Simulation summary

Task: estimate the r2SCAN+rVV10 result for P3121 Se(10-10) on Fd-3m Ge(110).
Answer: ideal work of separation 0.996 J m-2, shortest nearest-neighbour distance across the interface 2.37 Å and interface dipole Δ -0.0480 eV

Q: What does r2SCAN meta-GGA give for ordered Mg$_{0.25}$Zn$_{0.75}$Se [I$\bar{4}$2m, no. 121]?
A: The compression modulus is 61 GPa.

Q: What does r2SCAN+rVV10 give for C$_{12}$H$_{20}$N$_4$O$_{12}$P$_4$ [P$\bar{1}$, no. 2]?
A: The E$_{hull}$ is 126 meV/atom, the crystal binding energy relative to isolated atoms is 4.80 eV per atom and the calculated density is 1.81 g cm⁻³.

Task: estimate the HSE06 hybrid DFT result for a neutral niobium-on-lithium antisite defect ($\mathrm{Nb_{Li}}$) (site 1 of 3) in Li$_5$NbO$_5$ [C2/c, no. 15] (supercell of 44 atoms).
Answer: calculated widest DOS gap near the Fermi level E$_F$ 2.590 eV, calculated HOMO-LUMO energy gap ΔE$_{HL}$ 1.364 eV, net spin magnetization integrated over the cell 2 Bohr magnetons and largest local magnetic moment (spin contribution) 0.816 Bohr magnetons

Q: What does r2SCAN meta-GGA give for BaSr$_4$Ca [P4/mmm, no. 123]?
A: The (V$_{xx}$ − V$_{yy}$)/V$_{zz}$ at the Ba site is 0.00 and the (V$_{xx}$ − V$_{yy}$)/V$_{zz}$ at the Ca site is 0.00.

Q: What does HSE06 hybrid DFT give for LaIrCl [P$\bar{3}$m1, no. 164]?
A: The calculated band gap E$_g$ is 0.00 eV.

Q: What does r2SCAN+rVV10 give for Ba$_{11}$GaSb$_9$ [Iba2, no. 45]?
A: The heat of formation is -1.25 eV per atom.

Q: What does r2SCAN meta-GGA give for Ca$_2$AlO$_3$F [P4/nmm, no. 129]?
A: The energy offset between the first and second valence bands is 0.00 eV.